DFT results

Formula; Symmetry; Functional; Unit-cell volume (Z = 1) [Å³]
Hf3ScAs2; P-4m2; PBEsol; 110.4